First-principles data

LuTiO3Cl in C2/m; DFT (r2SCAN); specific heat capacity at constant volume c<sub>V</sub> (T = 298 K) 0.387 J/g·K
Ca<sub>2</sub>Mn(PO<sub>4</sub>)<sub>2</sub>·2H<sub>2</sub>O in P-1; r2SCAN+U; specific heat capacity at constant volume c<sub>V</sub> (T = 298 K) 0.777 J/g·K
SnP<sub>2</sub>Se<sub>3</sub>S<sub>3</sub> in R3; r2SCAN+rVV10; specific heat capacity at constant volume c<sub>V</sub> (T = 298 K) 0.384 J/g·K
AuRhF<sub>6</sub> in R-3; DFT (r2SCAN); specific heat capacity at constant volume c<sub>V</sub> (T = 298 K) 0.406 J/g·K
Ba2CaAg2S4 in C2/m; r2SCAN+rVV10; specific heat capacity at constant volume c<sub>V</sub> (T = 298 K) 0.324 J/g·K
Cs<sub>2</sub>KCoF<sub>6</sub> in Immm; r2SCAN+U; specific heat capacity at constant volume c<sub>V</sub> (T = 298 K) 0.472 J/g·K
Tl<sub>2</sub>SnCl<sub>6</sub> in Fm-3m; r2SCAN+rVV10; specific heat capacity at constant volume c<sub>V</sub> (T = 298 K) 0.288 J/g·K
LiGeTaO<sub>5</sub> in P2<sub>1</sub>/c; DFT (r2SCAN); specific heat capacity at constant volume c<sub>V</sub> (T = 298 K) 0.428 J/g·K
garnet-type Na<sub>3</sub>Li<sub>3</sub>Fe<sub>2</sub>F<sub>12</sub>; r2SCAN+U; specific heat capacity at constant volume c<sub>V</sub> (T = 298 K) 0.964 J/g·K
BaTa<sub>2</sub>O<sub>6</sub> in C2/m; DFT (r2SCAN); specific heat capacity at constant volume c<sub>V</sub> (T = 298 K) 0.289 J/g·K
ZnCl2 in P42/nmc; r2SCAN+rVV10; specific heat capacity at constant volume c<sub>V</sub> (T = 298 K) 0.509 J/g·K
Sr<sub>9</sub>Cu<sub>2</sub>Zn<sub>4</sub>O<sub>14</sub> in C2/m; DFT (r2SCAN); specific heat capacity at constant volume c<sub>V</sub> (T = 298 K) 0.443 J/g·K